Simulation summary

At the r²SCAN+rVV10 level, C8H8OS2 in P2_1, monoclinic shows a distance to the next valence band of 0.00 eV.